Simulation summary

We ran DFT-r2SCAN on Hf3TiN4 (R-3m) and found that its bulk modulus K is 277 GPa.
We ran DFT-r2SCAN on La2NiGaSi2 (Imm2) and found that its calculated E_gap is 0.00 eV.
When p-type carriers in Cs2SiS3 (No. 12) is calculated with r²SCAN + spin-orbit coupling (remark: The holes are so heavy that they may hop rather than move in bands, which the calculation assumes), the Seebeck coefficient (1e+18 cm⁻³ doping, 900 K) is 806 μV/K, the Seebeck coefficient (1e+19 cm⁻³ doping, 900 K) is 608 μV/K, the Seebeck coefficient (1e+20 cm⁻³ doping, 900 K) is 410 μV/K and the Seebeck coefficient (1e+21 cm⁻³ doping, 900 K) is 211 μV/K.
When a RhMgSr2O6(100) slab (No. 87) (11.0 Å thick) is calculated with DFT-r2SCAN (remark: not the ground state), the specific surface energy is 1.26 J m-2.
We ran DFT-r2SCAN on UTl2LiS4 (No. 10) and found that its distance to the convex hull is 16 meV per atom, its cohesive energy is 4.06 eV atom⁻¹, its volumetric mass density is 6.54 g/cm^3 and its E_form (SOC) is -1.151 eV atom⁻¹.
We ran r²SCAN + spin-orbit coupling on MgCaLi2Cl6 (No. 146) and found that its valence-band spin splitting Δ_v is 0.00 meV and its SOC-induced conduction-band spin splitting is 0.00 meV.
When Pb2ZnO2Br2 (C2/m) is calculated with r²SCAN+rVV10, the O-site V_zz is 2.90 ×10²¹ V/m², the O-site field-gradient asymmetry parameter is 0.57, the absolute value of the nuclear quadrupole coupling constant of oxygen is 1.79 MHz, the highest O NQR frequency is 0.509 MHz, the Br-site V_zz is 5.14 ×10²¹ V/m² and the Br-site field-gradient asymmetry parameter is 0.02.
When MnBaF4 (No. 36) is calculated with r²SCAN0, the bulk modulus K is 60 GPa.
We ran r²SCAN+rVV10 on PuLi2K2Se4 (No. 12) and found that its mean net atomic charge of K from Bader analysis is 0.81 e, its mean net atomic charge of Li from Bader analysis is 0.87 e, its mean net atomic charge of Pu from Bader analysis is 1.82 e and its mean net atomic charge of Se from Bader analysis is -1.29 e.
We ran DFT-r2SCAN on AlAcTeO6 (No. 163) and found that its distance to the convex hull is 0.0 meV per atom, its cohesive energy is 5.54 eV atom⁻¹, its volumetric mass density is 6.50 g/cm^3 and its E_form (SOC) is -2.593 eV atom⁻¹.
We ran r²SCAN+rVV10 on GeTe2F12 (No. 58) and found that its rms displacement of Ge along the a axis at 298 K is 0.137 Å, its root mean square displacement (RMSD) of Ge along the crystallographic b axis at 298 K is 0.110 Å, its rms thermal displacement of Ge atoms parallel to c at 298 K is 0.120 Å, its rms displacement of Te along the a axis at 298 K is 0.137 Å, its root mean square displacement (RMSD) of Te along the crystallographic b axis at 298 K is 0.135 Å and its rms thermal displacement of Te atoms parallel to c at 298 K is 0.128 Å.
When monoclinic Lu2WO6(001) on tetragonal Cu2HgGeS4(110) is calculated with r²SCAN+rVV10, the shortest interatomic distance across the interface is 1.84 Å and the interface dipole potential is -0.70 eV.
When the F_i defect in Sr2NF (No. 227) is calculated with r²SCAN with HSE06 band edges (remark: further charges may be stable), the E_ZPL (electron capture, initial charge 0) is 1.77 eV, the Franck–Condon relaxation energy on electron trapping by the 0 charge state is 0.58 eV, the mean energy of the phonons coupled to electron capture by a center of charge 0 is 40 meV, the lower bound on the Huang–Rhys factor S for electron capture in charge state 0 is 14.3, the classical barrier for nonradiative electron capture in the 0 charge state is 0.62 eV and the photoluminescence peak energy for radiative recombination of a conduction-band electron with the defect in charge state 0 is 1.19 eV.
We ran r²SCAN+rVV10 on the (33-1) surface of ZnBe2Te3 (Cc) and found that its specific surface energy is 0.52 J m-2.
We ran DFT-PBEsol on a PdMn2Sc3Ge3(010) slab (No. 38) (22.5 Å thick) (remark: not the ground state) and found that its WF is 3.54 eV.
We ran r²SCAN+rVV10 on C14H9MnO7 (No. 2) and found that its mean net atomic charge of Mn from Bader analysis is 1.17 e, its mean net atomic charge of H from Bader analysis is 0.08 e, its mean net atomic charge of C from Bader analysis is 0.47 e and its mean net atomic charge of O from Bader analysis is -1.20 e.